Task: estimate the DFT-PBE result for Ti2LaKO6 (Pmm2, orthorhombic).
Answer: conventional cell volume (Z = 1) 122.8 Å³

Task: estimate the DFT-r2SCAN result for Cu2O (Pn-3m).
Answer: unit cell volume (Z = 2) 77.14 Å³ and volume per atom 12.86 Å³

Task: estimate the PET-OMat-S (machine-learned potential) result for Ga5In3Sb8 (I-4m2, tetragonal).
Answer: unit cell volume 1038 Å³, number of atoms in the cell 32 and volume per atom 32.44 Å³

Q: What does PET-OMAD-S (machine-learned potential) give for orthorhombic inverse perovskite Sr3SiO?
A: The unit cell volume is 497.4 Å³ and the number of formula units Z is 4.

Task: estimate the HSE03 result for Al3Pt5 (Pbam, orthorhombic).
Answer: volume of the unit cell 231.8 Å³, number of formula units Z 2 and volume per atom 14.49 Å³

Q: What does DFT-r2SCAN give for ZnPtPdFe (I-4m2, tetragonal)?
A: The unit cell volume (8 atoms) is 112.0 Å³ and the volume per atom is 14.00 Å³.

Task: estimate the DFT-PBE result for TaN (P63/mmc, hexagonal).
Answer: unit cell volume (4 atoms) 43.05 Å³

Q: What does MACE-MPA-0 (machine-learned potential) give for BiLi3 (P63/mmc, hexagonal)?
A: The conventional cell volume is 167.3 Å³ and the number of formula units Z is 2.

Q: What does DFT-PBEsol give for Bi3Sn6In6Cu8Sb (Pm, monoclinic)?
A: The unit cell volume is 528.7 Å³ and the number of atoms in the cell is 24.

Task: estimate the MACE-MPA-0 (machine-learned potential) result for CdCu2GeTe4 (P1, triclinic).
Answer: unit cell volume 481.4 Å³ and number of formula units Z 2

Q: What does DFT-r2SCAN give for BaLiSb (P-6m2, hexagonal)?
A: The cell volume is 97.00 Å³, the number of atoms in the cell is 3 and the volume per atom is 32.33 Å³.

Task: estimate the r2SCAN+rVV10 result for SbAlO3 (R3m, rhombohedral).
Answer: unit cell volume (hexagonal axes) 168.2 Å³, number of atoms in the cell 15 and volume per atom 11.21 Å³

Q: What does DFT-r2SCAN give for Al2PtSc (Cmcm, orthorhombic)?
A: The volume of the conventional unit cell is 276.6 Å³, the number of atoms in the cell is 16 and the volume per atom is 17.29 Å³.

Q: What does DFT-PBEsol give for Mg2H2GeO5 (Imm2, orthorhombic)?
A: The cell volume (Z = 4) is 492.5 Å³.

Task: estimate the DFT-PBEsol result for YGaIn2N4 (Pm, monoclinic).
Answer: unit cell volume (Z = 1) 119.0 Å³ and volume per atom 14.87 Å³

Q: What does DFT-HSE06 give for Hg2Ge2P3As (C2, monoclinic)?
A: The volume of the conventional unit cell (16 atoms) is 367.5 Å³.

Q: What does r2SCANh give for Ti2PbBaO6 (Amm2, orthorhombic)?
A: The unit cell volume is 254.2 Å³ and the number of formula units Z is 2.

Q: What does DFT-PBEsol give for CSi7 (R3, rhombohedral)?
A: The cell volume V (hexagonal axes) is 373.4 Å³ and the number of formula units Z is 3.

Q: What does DFT-PBEsol give for LaKO2 (R-3m, rhombohedral)?
A: The unit cell volume (hexagonal axes) is 218.5 Å³ and the number of atoms in the cell is 12.

Task: estimate the DFT-PBEsol result for HgAsP (R3m).
Answer: volume of the conventional unit cell (hexagonal axes, 9 atoms) 212.3 Å³

Q: What does PET-OMat-S (machine-learned potential) give for PtNbSi (Pnma, orthorhombic)?
A: The unit cell volume (12 atoms) is 184.8 Å³.

Q: What does DFT-r2SCAN give for Fe2Mn5H13 (P-1, triclinic)?
A: The unit cell volume is 148.0 Å³ and the number of atoms in the cell is 20.

Q: What does SevenNet-0+D3(BJ) (machine-learned potential) give for GeAs2O7 (P63/m, hexagonal)?
A: The unit cell volume (Z = 2) is 277.8 Å³ and the volume per atom is 13.89 Å³.

Q: What does MACE-MPA-0 (machine-learned potential) give for InAgPt2 (P4/mmm, tetragonal)?
A: The cell volume V is 68.79 Å³, the number of atoms in the cell is 4 and the volume per atom is 17.20 Å³.